Calculated properties

Formula, Symmetry, System, Method, Remark, Substitution energy [eV]
Ba5Sb4, P21/c, "K substituting for Ba (site 1 of 3), 1 in 20", HSE, doubtful: it includes the strain energy of another functional's geometry, 1.61
intermetallic Sc9ZrAl2, "P4/mmm, tetragonal", "Ge replacing Al (Ge_{Al}), 1 in 4", GGA-PBEsol, -, -0.72
Ti5Al2C3 MAX phase, -, "Ru replacing Al (Ru_{Al}), 1 in 8", r²SCAN, -, 1.48
Ti3NbN4, Pm-3m, "Fe substituting for Ti, 1 in 12", GGA-PBEsol, -, 3.92
Nb5Si3, P63/mcm, "Sb substituting for Si, 1 in 12", SevenNet-l3i5 (machine-learned potential), -, 1.21
VPdNi4, F-43m, "Zn substituting for Pd, 1 in 4", PET-OMat-S (machine-learned potential), -, -0.09
Fe5B2Si, Fmmm, "Pb substituting for Fe (4-fold site), 1 in 20", HSE, doubtful, 6.05
LaCoC (lanthanum cobalt carbide), "P4_2/mmc, tetragonal", "Gd replacing La (Gd_{La}), 1 in 8", MACE-MPA-0 (machine-learned potential), -, -0.30
In2Ga2Al3N7 (indium gallium aluminum nitride), "Cm, monoclinic", "Mg replacing Al (Mg_{Al}) (site 3 of 3), 1 in 6", HSE, doubtful: it includes the strain energy of another functional's geometry, 3.58
intermetallic La3Pd2NiSn3, "P31m, trigonal", "Sb replacing Sn (Sb_{Sn}), 1 in 9", r2SCAN+rVV10, -, -0.06
SrLaAsSe, "R3m, rhombohedral", "Bi replacing Se (Bi_{Se}), 1 in 7", HSE, doubtful: it includes the strain energy of another functional's geometry, 3.61
4H-germanium, "P6_3/mmc, hexagonal", "substitutional Mo dopant (Mo_{Ge}) (site 2 of 2), 1 in 32", r²SCAN, -, 2.63
Ba2AgAu4Sb3, C222, "Pt substituting for Au (site 3 of 3), 1 in 12", WC, doubtful: it includes the strain energy of another functional's geometry, -0.52
ordered Rb2Cd0.5Zn0.5Sn, "C2/m, monoclinic", "In replacing Zn (In_{Zn}), 1 in 4", r²SCAN, -, 0.00
ordered Hf0.75Ti0.25Te2, -, "As replacing Te (As_{Te}) (next to 3 Hf) in a sheet, 1 in 24", GGA-PBEsol, -, 0.70
intermetallic Mg2LaAg, "F-43m, cubic", "Au replacing Mg (Au_{Mg}) (next to 4 Ag and 4 Mg), 1 in 16", GGA-PBEsol, -, -0.31
intermetallic Sc3Ir2Ga3, "P31m, trigonal", "Hf replacing Sc (Hf_{Sc}), 1 in 9", r²SCAN, -, 0.04
B6C, "R-3m, rhombohedral", "Ge replacing C (Ge_{C}), 1 in 8", DFT-LDA, doubtful: it includes the strain energy of another functional's geometry, 0.76
intermetallic Ta2Fe3Ni, "R-3m, rhombohedral", "Sn replacing Ta (Sn_{Ta}), 1 in 8", SevenNet-0 (machine-learned potential), -, 1.16
GeSi5C5Sn, "Pm, monoclinic", "P replacing Sn (P_{Sn}), 1 in 4", HSE, doubtful: it includes the strain energy of another functional's geometry, -0.79
InSiTe3, -, "Ge replacing In (Ge_{In}) in a sheet, 1 in 6", GGA-PBEsol, -, 0.85
ZrTiSe4, P2/m, "Al substituting for Zr, 1 in 4", optB88-vdW, doubtful: it includes the strain energy of another functional's geometry, 2.43
La3ZnO6 (lanthanum zinc oxide), "Cmc2_1, orthorhombic", "Ga replacing Zn (Ga_{Zn}), 1 in 4", HSE, -, -3.93
Mo3ReS4Se4, P3m1, "Te substituting for Se (site 3 of 4), 1 in 12", r²SCAN, doubtful: it includes the strain energy of another functional's geometry, 0.83
intermetallic Sc4TiAl3, "P4/mmm, tetragonal", "Hf replacing Sc (Hf_{Sc}), 1 in 16", r²SCAN, -, 0.19
La2Cu2O5 (lanthanum copper oxide), "P4_2/m, tetragonal", "Ba replacing La (Ba_{La}), 1 in 8", GGA-PBEsol, -, 2.80
intermetallic Sc2CoGa, "P4/mmm, tetragonal", "Al replacing Co (Al_{Co}), 1 in 8", GGA-PBEsol, -, -0.09
LiScTi2O6 (lithium scandium titanium oxide), "R3, rhombohedral", "Hf replacing Ti (Hf_{Ti}) (6-fold site), 1 in 8", PET-OMat-S (machine-learned potential), -, -1.37
VIn2AlO6 (vanadium indium aluminum oxide), "R3, rhombohedral", "Co replacing vanadium (Co_{V}), 1 in 4", GGA-PBEsol, -, 2.93
Ta2WMoC4, P3m1, "Hf substituting for Ta (site 1 of 2), 1 in 8", PET-MAD-S 1.6 (machine-learned potential), -, 0.07
MoSi2-type Cr2Al, -, "In replacing Al (In_{Al}), 1 in 9", OFR2, doubtful: it includes the strain energy of another functional's geometry, 1.45
antiperovskite rubidium auride oxide, -, "Zn replacing Au (Zn_{Au}), 1 in 7", r²SCAN, -, 1.71